Simulation summary

Q: What does DFT (PBEsol) give for K4HgC16 (space group P-3m1) (wavelength: 633, thickness: 10)?
A: The contrast of the reflectance between polarisations at 633 nm is 43 points and the redness a* less yellowness b* is -35.

Task: estimate the PBEsol, Reuss's bound at 300 K result for PdPtBe (space group P4/mmm).
Answer: Reuss bulk modulus at 300 K by PBEsol 207.4 GPa